SevenNet-l3i5+D3(BJ) (machine-learned potential) run on C6H6ClNO (space group P21) (remark: doubtful: it relaxed to a cell whose proportions differ from the given one's by over 8%) finished: unit cell volume (30 atoms) = 301.1 Å³
r2SCAN+U run on BaNi2SiO6 (space group P21/m) finished: unit cell volume (Z = 8) = 1038 Å³
DFT-r2SCAN run on GeSi2C2Sn (space group I-4m2) finished: unit cell volume = 185.2 Å³, number of formula units Z = 2, volume per atom = 15.44 Å³
PET-MAD-S 1.6 (machine-learned potential) run on perovskite NaMoO3 finished: unit cell volume (Z = 1) = 57.71 Å³
DFT-PBEsol run on Ta2MoCN2 (space group Pm) finished: unit cell volume = 66.79 Å³, number of atoms in the cell = 6, volume per atom = 11.13 Å³
DFT (LDA) run on Ge finished: unit cell volume (8 atoms) = 174.9 Å³
rev-vdW-DF2 run on Al5PAs4 (space group I-4m2) finished: unit cell volume = 459.3 Å³, number of formula units Z = 2
PET-OMAD-S (machine-learned potential) run on Li2SrGa2 (space group I4/mmm) finished: unit cell volume (Z = 2) = 214.5 Å³
vdW-DF3-opt2 run on ZrS3 (space group P21/m) finished: unit cell volume (Z = 2) = 164.6 Å³
DFT-r2SCAN run on HfZrAg (space group I4mm) finished: unit cell volume = 125.3 Å³, number of formula units Z = 2, volume per atom = 20.88 Å³
DFT-PBEsol run on TaPd6Sb (space group P4/mmm) finished: unit cell volume (Z = 1) = 123.5 Å³
DFT-HSE06 run on Rb2TeCl4Br2 (space group I4/mmm) finished: unit cell volume = 602.5 Å³, number of atoms in the cell = 18